DFT results

* Ca2VN3 [Cmce]: r2SCAN+SOC valence spin splitting 0.00 meV, valence spin splitting coefficient α 0.00 eV Å, conduction spin splitting 0.00 meV, conduction spin splitting coefficient α 0.00 eV Å